We ran r²SCAN+U on calcite-type manganese carbonate and found that its E_hull is 0.0 meV/atom and its mass density is 3.69 g/cm^3. Experimentally, it has a density of 3.65 g/cm³ (single crystal, artificial crystals). When TaFeRu2 (Fm-3m) is calculated with PBEsol, the ħω_p (majority spin) is 3.0 eV, the majority-spin electronic density of states N_↑(EF) is 0.15 per eV per atom, the λep for majority-spin carriers is 0.19, the λtr (majority spin) is 0.19, the spin-resolved plasma frequency (minority channel) is 3.2 eV and the minority-spin density of states at the Fermi level is 0.35 per eV per atom. We ran HSE06 with spin–orbit coupling on hole carriers in In2Te2Se (Cc) and found that its maximum PF/τ at 300 K with a Seebeck coefficient of at least 100 μV/K in magnitude is 5.1 ×10¹⁰ W/(m K² s). When the (101) surface of HgAl2S4 (I-4) is calculated with r2SCAN, the surface energy σ is 0.56 J/m².